[PBE0] red bronze KMo3O9: total magnetic moment = 0.00 μB per formula unit
[r2SCAN+rVV10] Bi23MoAs8Te23Se in P1 (remark: the magnetic order is undecided): total magnetic moment = 2.99 μB per formula unit
[GGA-PBEsol] Ti6GaSb in Pm-3: magnetic moment = 0.00 μB/formula unit
[r²SCAN] MgAl2RuO6 in R-3: net magnetic moment = 0.00 μB per formula unit
[PBE+D3] sursassite Mn2Al3Si3O11(OH)3 (remark: D3 may have made this false; in its own antiferromagnetic order): net moment = 0.00 μB/formula unit
[r²SCAN] Pt5ZnP in P4/mmm: net moment = 0.00 μB/formula unit
[GGA-PBE] Fe2ZrWO8 in Amm2 (remark: not the ground state): total spin moment per formula unit = 9.99 μB
[GGA-PBEsol] Y2FeCo3 in R-3m: net magnetisation per formula unit = 4.38 μB
[r2SCANh] NaSbSe2 in Pc: magnetic moment = 0.00 μB per formula unit
[r2SCAN+U] Ba2CaCoFe2F14 in C2/c: magnetic moment = 7.0 μB per formula unit
[r²SCAN] Pt2Cu3 in R-3m: net moment per formula unit = 0.00 μB
[GGA-PBEsol] LaSnTe3 in P2_1/c: net magnetisation per formula unit = 0.00 μB
[r²SCAN] Ti3Mo2In in P4/mmm: magnetic moment = 0.00 μB/formula unit
[HSEsol] Ag8Mg16GaAl7Te32 in I-42m: magnetic moment = 0.00 μB/formula unit
[r2SCAN+D4] P2S8 in C2/c: total spin moment per formula unit = 0.00 μB
[revPBE+D3] CeCoIn5 in P4/mmm: total spin moment per formula unit = 0.85 μB
[r2SCANh] CdMn3S4 in P3m1: total magnetic moment per formula unit = 0.00 μB
[r2SCAN+U+rVV10] BiCu3O2(SeO3)2I in Pmmn: magnetic moment = 3.0 μB per formula unit
[r²SCAN] Hg3TiMoO2F8 in P1: total magnetic moment = 0.00 μB/formula unit
[r2SCAN+U] Rb4Mn3F11 in P4mm: total spin moment = 4.00 μB per formula unit
[LDA] SrLa2Cd2H2 in I4/mmm: total magnetic moment = 0.00 μB per formula unit
[GGA-PBE] Li2BeS2 in P-4m2: magnetic moment per formula unit = 0.00 μB
[HSE] Al2CO in I-42d: net magnetic moment = 0.00 μB per formula unit
[r2SCAN+U+rVV10] Bi2NiMn2O8 in C2/m (remark: the magnetic order is undecided): magnetic moment per formula unit = 0.00 μB
[r²SCAN] Sr2MnTaO6 in Fm-3m (remark: another spin order may be lower): net moment = 4.0 μB/formula unit
[r²SCAN] HgBr2 in P4_2/mnm: net magnetic moment = 0.00 μB/formula unit
[r²SCAN] YMg3Co8 in R3m: magnetic moment = 12.13 μB per formula unit
[r²SCAN] LiSiAsTe in Pca2_1: magnetic moment per formula unit = 0.00 μB
[r²SCAN] Na4OBr2 in I4/mmm: magnetic moment = 0.00 μB per formula unit
[r²SCAN] La2MgAg in Fm-3m: total magnetic moment per formula unit = 0.59 μB
[r²SCAN] Ca2RuO4 in Pbca: net moment = 0.00 μB/formula unit
[r²SCAN] NaCu3Ni4O12 in Im-3: net moment per formula unit = 2.03 μB